Simulation summary

| formula | space group | system | method | least plasma energy over polarisations [eV] | reflectance at 800 nm [%] | plasmonic quality −ε1/ε2 at 800 nm | lightness L* | redness a* | yellowness b* |
|---|---|---|---|---|---|---|---|---|---|
| In6Pt2Te | I4/mmm | wavelength: 800, thickness: 10 | PBE | 4.69 | 67 | 0.42 | 85 | -1 | 3 |